At the r2SCAN+rVV10 level, Rb2MgTe2O6 (R-3m) shows a formation energy of -1.8 eV/atom.